Computed values

Formula & Method & Relative energy (quartz form = 0) [kJ/mol per T] \\
\hline
ATO-framework AlPO$_{4}$ at T = 325 K and P = 4 bar & PBE-D3(BJ) & 8.06 \\